formula  space group  theory  result
Pb7CdTe8  Pmmm  DFT-PBEsol  cell volume V 522.0 Å³; number of formula units Z 1; volume per atom 32.63 Å³
IrSiTe  P2_1/c  PET-OMat-S+D3(BJ) (machine-learned potential)  conventional cell volume 229.5 Å³; number of atoms in the cell 12
Bi2O2(TeO3)  P2_1  r²SCAN+D3  unit cell volume (16 atoms) 250.6 Å³
Ga5AlN6  P3m1  DFT-PBEsol  conventional cell volume (12 atoms) 134.6 Å³
Ca4HfN4  P-1  DFT-r2SCAN  conventional cell volume 301.9 Å³; number of atoms in the cell 18; volume per atom 16.77 Å³
CaPd2GeSi  I4mm  PET-OMAD-S (machine-learned potential)  unit cell volume 176.5 Å³; number of atoms in the cell 10
HfGe15Te8Se8  P1  DFT-r2SCAN  unit cell volume (32 atoms) 866.6 Å³
SrPb2Te2Se  Immm  PET-MAD-S 1.6 (machine-learned potential)  unit cell volume (Z = 2) 406.2 Å³
Rh2AlIn  P-3m1  DFT-r2SCAN  volume of the conventional unit cell 179.4 Å³; number of formula units Z 3; volume per atom 14.95 Å³
Ni4AgAl5  P4/mmm  DFT-PBEsol  volume of the conventional unit cell (Z = 1) 125.5 Å³
Cd3ZnSeTe3  R3m  DFT-r2SCAN  unit-cell volume (hexagonal axes, 24 atoms) 766.2 Å³
Ir3Se5I  Cm  r²SCAN+D4  unit cell volume (18 atoms) 370.4 Å³; volume per atom 20.58 Å³
BaAl2O4  Imm2  DFT-r2SCAN  cell volume V (28 atoms) 409.4 Å³
LaTiGe3  P6_3/mmc  DFT-r2SCAN  volume of the conventional unit cell (10 atoms) 204.3 Å³
BiScO4  P2/c  r²SCAN+rVV10  volume of the conventional unit cell (Z = 2) 150.1 Å³; volume per atom 12.51 Å³
ZnHg3Te4  P-43m  DFT-PBEsol  unit cell volume 261.6 Å³; number of formula units Z 1